DFT results

## P6_322 Ni3N (0001) grown on I4_1/amd NbBO4 (110)
r2SCAN+rVV10 results
remark: this method failed a lab check: work of separation
interface separation energy: 1.85 J/m²

## C14H12BrClN2O4 in P2_1, #4
r2SCAN+rVV10 results
occupation n_2p per C atom: 2.6
occupied C 2p band centre relative to the VBM: -5.04 eV
occupation n_1s per H atom: 0.7
occupied H 1s band centre relative to the VBM: -5.52 eV
occupation n_2p per O atom: 4.3
occupied O 2p band centre relative to the VBM: -4.04 eV